DFT results

When a film of ScNi2(110) [Fd-3m] on Si(110) [Fd-3m] is calculated with r2SCAN+rVV10, the closest atomic contact across the interface is 2.20 Å and the interface dipole barrier is -0.73 eV. We ran r2SCAN+rVV10 on a film of SiO2(100) [P41212] on MgWO4(010) [P2/c] and found that its closest atomic contact across the interface is 1.69 Å. When a film of Nb3Te4(11-20) [P63/m] on V2O5(001) [P21/m] is calculated with r2SCAN+rVV10, the closest atomic contact across the interface is 1.97 Å and the interface dipole barrier is -2.81 eV. We ran r2SCAN+rVV10 on a film of TaN(100) [Fm-3m] on SnF4(001) [I4/mmm] and found that its closest atomic contact across the interface is 1.92 Å and its interface dipole barrier is -3.75 eV.